Computed values

(0 0 1)-oriented CrAl12 surface (space group Im-3), 7.5 Å thick film by PBEsol+DMFT => electronic heat capacity coefficient γ 28.50 mJ/(mol K²)